Calculated properties

Task: estimate the r2SCAN meta-GGA result for CaFe4Ni8 [I4/mmm].
Answer: magnetic moment 16.31 μB/formula unit

Q: What does PBE+D3(BJ) give for VSnS2Se2 [Pm] (remark: another spin order may be lower)?
A: The magnetic moment is 0.74 μB/formula unit.

Task: estimate the r2SCAN+rVV10 result for ZrC2N4 [R3c].
Answer: magnetic moment 0.00 μB/formula unit

Q: What does r2SCAN+rVV10 give for Li2AgSb [Cmcm]?
A: The magnetic moment is 0.00 μB/formula unit.

Task: estimate the HSE03 result for orthorhombic copper germanate (remark: not the ground state).
Answer: magnetic moment 1.0 μB/formula unit

Q: What does r2SCAN meta-GGA give for HfNb5AlSn [Pmm2]?
A: The magnetic moment is 0.00 μB/formula unit.

Task: estimate the mBEEF result for HfCrRuAl [F-43m].
Answer: magnetic moment 3.0 μB/formula unit

Q: What does r2SCAN meta-GGA give for BeV3N4 [P63mc] (remark: the magnetic order is undecided)?
A: The magnetic moment is 1.0 μB/formula unit.

Task: estimate the r2SCAN meta-GGA result for MgCo6Ge6 [P6/mmm].
Answer: magnetic moment 0.00 μB/formula unit

Q: What does r2SCAN meta-GGA give for In8Al16O35(CO) [P1]?
A: The magnetic moment is 0.00 μB/formula unit.

Q: What does r2SCAN+rVV10 give for Sc3As2S [Immm]?
A: The magnetic moment is 0.00 μB/formula unit.

Task: estimate the r2SCANh result for zirconium nitride fluoride [P2_1/c].
Answer: magnetic moment 0.00 μB/formula unit

Q: What does r2SCAN meta-GGA give for ZnBe3Se4 [I-42m]?
A: The magnetic moment is 0.00 μB/formula unit.

Task: estimate the GGA-PBEsol result for Fe3CoPdNi [P4mm] (remark: another spin order may be lower).
Answer: magnetic moment 11.32 μB/formula unit

Q: What does GGA-PBEsol give for Ba2Sr3Sc4Rh2Si2O10 [I4/mmm]?
A: The magnetic moment is 0.00 μB/formula unit.

Q: What does r2SCAN meta-GGA give for ScTaRu2 [Fm-3m]?
A: The magnetic moment is 0.00 μB/formula unit.